KRhF₆ (112̄0) surface in R3̄m, No. 166, 11.3 Å thick film by hybrid DFT (HSE06) (remark: doubtful: this k-mesh is coarse for a metal) => surface IP 9.8 eV
ScMgCBr (101̄0) surface in P6₃mc, No. 186 by DFT (r2SCAN) => surface IP 4.2 eV
C₄H₁₄CdCl₄N₂ (011) surface in P2₁/c, No. 14, terminated by HCl over H, from the bulk band edges by r2SCAN+rVV10 => surface IP 6.6 eV
MgZrNi₂Bi₂ (001) surface in I4̄2d, No. 122, terminated by 2 Ni over MgZrBi₂, from the bulk band edges by DFT (r2SCAN) => surface IP 3.7 eV
tetrabromophosphonium tribromide (110) surface in Pnma, No. 62, terminated by Br over a half-occupied layer of Br, Br, P, a half-occupied layer of Br, 2 Br and Br, from the bulk band edges by r2SCAN+rVV10 => surface IP 6.3 eV
BiSb₃S₂Te₄ in Pm, No. 6, nanosheet, 2L by HSEsol (remark: doubtful) => surface IP 5.1 eV
ordered ZnS₀.₄Se₀.₂Te₀.₄ (010) surface in Cm, No. 8, 8.1 Å thick film by DFT (LDA) => surface IP 5.9 eV
ordered AgBSe₀.₅S₁.₅ (001) surface in C2, No. 5, terminated by S over B, from the bulk band edges by hybrid DFT (HSE06) => surface IP 6.3 eV
barium hexahydroxocuprate(II) in P2₁/c, No. 14, (101̄) face, terminated by H over O, from the bulk band edges by hybrid DFT (HSE06) => surface IP 5.4 eV
Sb2SSe2, sheet, two layers, turned 180°, Se over Se by HSE06+D3 => IP 5.6 eV
Pb₃ZnSTe₃ (110) surface in Amm2, No. 38, 10.3 Å thick film by HSEsol => surface IP 5.1 eV
iridium(V) fluoride (510) surface in C2/c, No. 15, terminated by F over a half-occupied layer of F, a half-occupied layer of F, F, 2 Ir and 4 F, from the bulk band edges by r2SCAN+rVV10 => surface IP 8.7 eV